Simulation summary

r²SCAN+U gives MnO$_7$P$_2$Rb (P2$_1$/c) an energy above hull of 0.0 meV/atom and a density of 3.46 g/cm³.

r2SCAN gives diamond (110) covered by AuCu$_3$ an interface energy of 4.49 J/m².